monoclinic Y$_{3}$Ni$_{4}$Al$_{2}$ (space group No. 12), (010) slab, Y$_{3}$Ni$_{4}$Al$_{2}$-terminated, with Y$_{3}$Ni$_{4}$Al$_{2}$ beneath by DFT-r2SCAN -> surface energy σ 1.65 J m-2
trigonal AgAu$_{2}$Al$_{6}$ (space group No. 164), (10$\bar{1}$0) slab by DFT-r2SCAN -> surface energy σ 1.32 J m-2
Na2SrCl4 (space group Cmcm), (010) surface by DFT-r2SCAN -> surface energy σ 0.26 J m-2
tetragonal BiAsO$_{4}$ (space group No. 88), (112) slab by DFT-r2SCAN -> surface energy σ 0.71 J m-2
Th3Ni3Ge4 (space group I-43d), (100) surface, no spin by DFT-r2SCAN -> surface energy σ 1.32 J m-2
trigonal KAl$_{3}$SnP$_{4}$ (space group No. 156), (11$\bar{2}$1) slab by r2SCAN+rVV10 (remark: may be polar) -> surface energy σ 0.94 J m-2
triclinic Ag$_{8}$Ga$_{7}$SbSe$_{8}$S$_{8}$ (space group No. 1), (101) slab by DFT-r2SCAN -> surface energy σ 0.31 J m-2
cubic Sc$_{6}$Ni$_{8}$Rh$_{8}$Si$_{7}$ (space group No. 225), (210) slab, ISPIN = 1 by DFT-r2SCAN -> surface energy σ 2.15 J m-2
tetragonal Ti$_{4}$ZnAl$_{11}$ (space group No. 99), (112) slab by DFT-r2SCAN -> surface energy σ 1.72 J m-2
ThCr2Si2-type BaRu$_{2}$As$_{2}$, (101) slab, t$_{film}$ = 3.9 Å by vdW-DF (remark: doubtful: it includes the strain energy of another functional's geometry) -> surface energy σ 1.15 J m-2
orthorhombic W$_{3}$Mo$_{2}$Ni (space group No. 38), (010) slab, t$_{film}$ = 6.4 Å by DFT-r2SCAN -> surface energy σ 3.23 J m-2
Y5PtS4 (space group I4/mmm), (100) surface, 7.8 Å film by HSEsol (remark: doubtful: it includes the strain energy of another functional's geometry) -> surface energy σ 1.28 J m-2
orthorhombic KBaAsO$_{4}$ (space group No. 62), (111) slab by r2SCAN+rVV10 -> surface energy σ 0.71 J m-2
AlGe2As (space group I-42d), (001) surface by DFT-r2SCAN (remark: may be polar) -> surface energy σ 0.74 J m-2
rhombohedral La$_{2}$IrAg (space group No. 166), (11$\bar{2}$0) slab, t$_{film}$ = 8.4 Å by SevenNet-0 (machine-learned potential) -> surface energy σ 0.70 J m-2
LaNb3O9 (space group C2/m), (31-1) surface by DFT-r2SCAN -> surface energy σ 0.91 J m-2
Mn7Fe5Ge6 (space group Amm2), (110) surface by DFT-r2SCAN -> surface energy σ 1.45 J m-2
Mg2CdHgTe4 (space group P3m1), (11-20) surface, 4.6 Å film by HISS (remark: doubtful: it includes the strain energy of another functional's geometry) -> surface energy σ 0.23 J m-2
tetragonal YHfRh$_{2}$ (space group No. 123), (001) slab, terminated by a half-occupied layer of Y, with Rh beneath by DFT-r2SCAN -> surface energy σ 1.50 J m-2
tetragonal Al$_{2}$BiSb (space group No. 122), (116) slab by r2SCAN+rVV10 -> surface energy σ 0.75 J m-2
orthorhombic NaClO4 (space group Cmcm), (001) surface by DFT-r2SCAN -> surface energy σ 0.15 J m-2
tetragonal AgZnAuSiTe$_{4}$ (space group No. 82), (110) slab by DFT-r2SCAN -> surface energy σ 0.35 J m-2
orthorhombic CaAg$_{2}$GeF$_{8}$ (space group No. 65), (010) slab, t$_{film}$ = 3.8 Å by HISS (remark: doubtful: it includes the strain energy of another functional's geometry) -> surface energy σ 0.07 J m-2
monoclinic BiTe$_{2}$ (space group No. 12), (31$\bar{2}$) slab by r2SCAN+rVV10 -> surface energy σ 0.36 J m-2
orthorhombic BaSr$_{2}$TiO$_{5}$ (space group No. 71), (001) slab, Sr-terminated, with 2 O beneath by DFT-r2SCAN -> surface energy σ 1.09 J m-2
hexagonal Ti$_{3}$Fe$_{3}$GaSi$_{2}$ (space group No. 189), (11$\bar{2}$1) slab by DFT-r2SCAN -> surface energy σ 2.14 J m-2
orthorhombic ordered In$_{0.6}$Ga$_{0.4}$As$_{0.2}$Sb$_{0.8}$ (space group No. 44), (100) slab, t$_{film}$ = 8.9 Å by DFT-r2SCAN -> surface energy σ 0.49 J m-2
CoAl6Ge2 (space group P-62m), (10-10) surface, 11.5 Å film by r2SCAN+rVV10 (remark: doubtful: it includes the strain energy of another functional's geometry) -> surface energy σ 0.95 J m-2
zincblende MgTe, (331) slab by r2SCAN+rVV10 (remark: may be polar) -> surface energy σ 0.65 J m-2
tetragonal TiRu$_{2}$O$_{6}$ (space group No. 136), (110) slab by DFT-r2SCAN -> surface energy σ 1.08 J m-2
trigonal Be$_{10}$O$_{7}$N$_{2}$ (space group No. 156), (11$\bar{2}$2) slab by DFT-r2SCAN -> surface energy σ 2.15 J m-2
rhombohedral NiPd$_{3}$S (space group No. 167), (10$\bar{1}$1) slab, ISPIN = 1 by DFT-r2SCAN -> surface energy σ 1.09 J m-2